First-principles data

crystal  space group  theory  result
dicalcium silicate  P2_1/c  MACE-MPA-0+D3(BJ) (machine-learned potential)  volume of the conventional unit cell 381.1 Å³; number of formula units Z 4
Nb5TiN6  P-62m  HSEsol  volume of the conventional unit cell (12 atoms) 121.1 Å³
Cu4CaSbAs  Cmmm  PBEsol  volume of the conventional unit cell 459.3 Å³; number of atoms in the cell 28
LaGeH  Pnma  r2SCAN  volume of the conventional unit cell (12 atoms) 221.0 Å³; volume per atom 18.42 Å³
Ni4La8Br7  C2/m  r2SCAN  volume of the conventional unit cell 1055 Å³; number of formula units Z 2
BiLi3BrCl5  P1  PBEsol  volume of the conventional unit cell 224.2 Å³; number of formula units Z 1
AuVO3  Pbcm  r2SCAN  volume of the conventional unit cell 327.4 Å³; number of formula units Z 4
2H-lead iodide  -  PET-MAD-S 1.6+D3(BJ) (machine-learned potential)  volume of the conventional unit cell (Z = 1) 128.1 Å³
Ca2SnPBr3  P4/mmm  PET-OMat-S (machine-learned potential)  volume of the conventional unit cell (7 atoms) 209.9 Å³; volume per atom 29.98 Å³
Tl8Ti8W7O34(SO6)F8  C2  r²SCANh  volume of the conventional unit cell (144 atoms) 2089 Å³
Pd3Sr2  Immm  BEEF-vdW  volume of the conventional unit cell (Z = 2) 246.3 Å³; volume per atom 24.63 Å³
Zn2CdMgO4  P2/m  PBEsol  volume of the conventional unit cell 84.46 Å³; number of atoms in the cell 8; volume per atom 10.56 Å³
Ca3Th2Ti2N6  I4/mmm  r2SCAN  volume of the conventional unit cell 476.3 Å³; number of formula units Z 2
Sc2BaS2Se2  Cccm  r2SCAN  volume of the conventional unit cell 852.0 Å³; number of atoms in the cell 28
NbScSi2  Pmn2_1  PET-OMAD-S (machine-learned potential)  volume of the conventional unit cell (8 atoms) 129.1 Å³
Bi2Pd  Pa-3  r²SCAN+rVV10  volume of the conventional unit cell 305.6 Å³; number of formula units Z 4
PbS  F-43m  LDA  volume of the conventional unit cell 277.6 Å³; number of atoms in the cell 8
AgLaSeTe  R-3m  mBEEF  volume of the conventional unit cell (hexagonal axes, Z = 6) 712.1 Å³
GaSc2InN4  P4/mmm  PBEsol  volume of the conventional unit cell 90.06 Å³; number of atoms in the cell 8
BiSb3SSeTe4  Cm  rVV10  volume of the conventional unit cell (Z = 2) 637.4 Å³
TiW5N6  C2/m  PBE  volume of the conventional unit cell 258.9 Å³; number of formula units Z 2
orthorhombic Ni4B3  -  MS2  volume of the conventional unit cell 229.0 Å³; number of formula units Z 4
Ga4NAs3  P3m1  PET-OMAD-S (machine-learned potential)  volume of the conventional unit cell 157.7 Å³; number of atoms in the cell 8; volume per atom 19.71 Å³
AuAgLu2Ba2Se2Te4  Amm2  PBEsol  volume of the conventional unit cell (24 atoms) 677.8 Å³
vanadium(III) fluoride  Pm-3m  r2SCAN  volume of the conventional unit cell (4 atoms) 56.87 Å³
Cu5Pt  P2/m  r2SCAN  volume of the conventional unit cell 72.95 Å³; number of formula units Z 1
CaSe  P63/mmc  r²SCAN+rVV10  volume of the conventional unit cell 104.4 Å³; number of atoms in the cell 4
TiGeO4  I4_1/amd  MACE-MPA-0 (machine-learned potential)  volume of the conventional unit cell (Z = 4) 258.9 Å³
In2Pd4Mg3  P-3m1  r²SCAN+SOC  volume of the conventional unit cell 152.7 Å³; number of formula units Z 1
SiNbN2  I4_1/amd  PBE  volume of the conventional unit cell (Z = 4) 159.5 Å³
TaNi2Cu  P4/mmm  OFR2  volume of the conventional unit cell (4 atoms) 49.98 Å³; volume per atom 12.50 Å³
Cu2Ni4La3  C2/m  r2SCAN  volume of the conventional unit cell 335.3 Å³; number of formula units Z 2